AgCuO₄P (space group Pbca, no. 61); r2SCAN meta-GGA; logarithmic derivative of the magnetic moment with respect to volume -0.02; inverse volume compressibility 74.3 GPa
Fe₃Hf₂Si₄ (space group Cmce, no. 64); r2SCAN meta-GGA; logarithmic derivative of the magnetic moment with respect to volume 2.62; inverse volume compressibility 179 GPa
La₃Y₂ (space group R-3m, no. 166); r2SCAN meta-GGA; logarithmic derivative of the magnetic moment with respect to volume 1.59; inverse volume compressibility 28.1 GPa
CoIrNi₄Rh₂ (space group P2/m, no. 10); r2SCAN meta-GGA; logarithmic derivative of the magnetic moment with respect to volume 1.03; inverse volume compressibility 239 GPa
FeGe₂Ti₆ (space group P-62m, no. 189); r2SCAN meta-GGA; logarithmic derivative of the magnetic moment with respect to volume 5.30; inverse volume compressibility 139 GPa
EuOs2P2 (space group I4/mmm); r2SCAN meta-GGA; logarithmic derivative of the magnetic moment with respect to volume 0.01; inverse volume compressibility 67.4 GPa
Co₇Fe (space group P4/mmm, no. 123); r2SCAN meta-GGA; logarithmic derivative of the magnetic moment with respect to volume 0.38; inverse volume compressibility 210 GPa
CuNiCoSe4 (space group Imma); r2SCAN meta-GGA; logarithmic derivative of the magnetic moment with respect to volume 4.45; inverse volume compressibility 96.6 GPa